Ni$_{4}$P$_{2}$Y in P4$_{2}$/mnm, No. 136 by DFT (r2SCAN) -> plasma frequency 2.6 eV, RMS Fermi speed 0.22 ×10⁶ m/s, logarithmic moment ω$_{ln}$ of the Eliashberg function 22 meV, Allen–Dynes root-mean-square phonon frequency ω$_{2}$ 26 meV, EPC constant λ × second moment of the phonon energy ⟨ω²⟩ 210 meV², phonon energy at which the cumulative electron-phonon coupling λ(ω) reaches half its total 21 meV
B$_{2}$TaTi in Amm2, No. 38 by DFT (r2SCAN) -> plasma frequency 5.0 eV, RMS Fermi speed 0.53 ×10⁶ m/s, sum of the spin-up and spin-down DOS at the Fermi energy 0.37 per eV per atom, electron–phonon coupling constant λ 0.30, transport EPC parameter 0.32, energy below which phonons contribute 50% of the transport coupling constant λ$_{tr}$ 36 meV
IrNb in P4/mmm, No. 123 by PBEsol + spin-orbit coupling -> plasma frequency along the a axis 7.7 eV, ω$_{p}$ (E ∥ c) 7.5 eV
PZr$_{3}$ in P4$_{2}$/n, No. 86 by DFT-PBEsol -> plasma frequency along the a axis 1.7 eV, ω$_{p}$ (E ∥ c) 1.7 eV
CaIrSn$_{2}$ in Cmcm, No. 63 by DFT (r2SCAN) -> plasma frequency 4.0 eV, RMS Fermi speed 0.63 ×10⁶ m/s, logarithmic moment ω$_{ln}$ of the Eliashberg function 12 meV, Allen–Dynes root-mean-square phonon frequency ω$_{2}$ 15 meV, EPC constant λ × second moment of the phonon energy ⟨ω²⟩ 70 meV², phonon energy at which the cumulative electron-phonon coupling λ(ω) reaches half its total 13 meV
Mg$_{3}$Ru$_{2}$ in P4$_{1}$32, No. 213 by DFT (r2SCAN) -> plasma frequency 2.1 eV, RMS Fermi speed 0.27 ×10⁶ m/s, logarithmic moment ω$_{ln}$ of the Eliashberg function 20 meV, Allen–Dynes root-mean-square phonon frequency ω$_{2}$ 22 meV, EPC constant λ × second moment of the phonon energy ⟨ω²⟩ 130 meV², phonon energy at which the cumulative electron-phonon coupling λ(ω) reaches half its total 21 meV
C$_{3}$HfTa$_{2}$ in Immm, No. 71 by DFT (r2SCAN) -> plasma frequency 6.8 eV, RMS Fermi speed 0.89 ×10⁶ m/s, sum of the spin-up and spin-down DOS at the Fermi energy 0.26 per eV per atom, electron–phonon coupling constant λ 0.66, transport EPC parameter 0.84, energy below which phonons contribute 50% of the transport coupling constant λ$_{tr}$ 17 meV
molybdenum monoboride in I4$_{1}$/amd, No. 141 by DFT (r2SCAN) -> plasma frequency 5.6 eV, RMS Fermi speed 0.63 ×10⁶ m/s, sum of the spin-up and spin-down DOS at the Fermi energy 0.31 per eV per atom, electron–phonon coupling constant λ 0.40, transport EPC parameter 0.42, energy below which phonons contribute 50% of the transport coupling constant λ$_{tr}$ 28 meV
CsCl-type MgRh in Pm$\bar{3}$m, No. 221 by DFT (r2SCAN) -> plasma frequency 7.2 eV, RMS Fermi speed 0.81 ×10⁶ m/s, sum of the spin-up and spin-down DOS at the Fermi energy 0.45 per eV per atom, electron–phonon coupling constant λ 0.19, transport EPC parameter 0.20, energy below which phonons contribute 50% of the transport coupling constant λ$_{tr}$ 14 meV
Ge$_{4}$Ho$_{3}$Pd$_{4}$ in Immm, No. 71 by DFT (r2SCAN) -> plasma frequency along the a axis 3.6 eV, plasma frequency along the b axis 2.7 eV, ω$_{p}$ (E ∥ c) 2.9 eV
tungsten mononitride in Cm, No. 8 by PBEsol + spin-orbit coupling -> plasma frequency 2.2 eV, RMS Fermi speed 0.43 ×10⁶ m/s, logarithmic moment ω$_{ln}$ of the Eliashberg function 29 meV, Allen–Dynes root-mean-square phonon frequency ω$_{2}$ 46 meV, EPC constant λ × second moment of the phonon energy ⟨ω²⟩ 300 meV², phonon energy at which the cumulative electron-phonon coupling λ(ω) reaches half its total 24 meV
Mg$_{3}$Sr$_{2}$Zn$_{2}$ in C2/m, No. 12 by DFT (r2SCAN) -> plasma frequency 4.6 eV, RMS Fermi speed 0.57 ×10⁶ m/s, sum of the spin-up and spin-down DOS at the Fermi energy 0.69 per eV per atom, electron–phonon coupling constant λ 0.46, transport EPC parameter 0.46, energy below which phonons contribute 50% of the transport coupling constant λ$_{tr}$ 12 meV
tantalum digermanide in P6$_{2}$22, No. 180 by PBEsol + spin-orbit coupling -> plasma frequency along the a axis 3.7 eV, ω$_{p}$ (E ∥ c) 3.7 eV
Sr3Ag2 in R-3 by DFT (r2SCAN) -> plasma frequency 2.5 eV, RMS Fermi speed 0.37 ×10⁶ m/s, logarithmic moment ω$_{ln}$ of the Eliashberg function 6.7 meV, Allen–Dynes root-mean-square phonon frequency ω$_{2}$ 8.3 meV, EPC constant λ × second moment of the phonon energy ⟨ω²⟩ 15 meV², phonon energy at which the cumulative electron-phonon coupling λ(ω) reaches half its total 7.3 meV
D019 titanium trialuminide by DFT (r2SCAN) -> plasma frequency along the a axis 4.5 eV, ω$_{p}$ (E ∥ c) 4.6 eV
D022 Ga$_{3}$Hf in I4/mmm, No. 139 by PBEsol + spin-orbit coupling -> plasma frequency 5.3 eV, RMS Fermi speed 0.85 ×10⁶ m/s, sum of the spin-up and spin-down DOS at the Fermi energy 0.25 per eV per atom, electron–phonon coupling constant λ 0.27, transport EPC parameter 0.28, energy below which phonons contribute 50% of the transport coupling constant λ$_{tr}$ 15 meV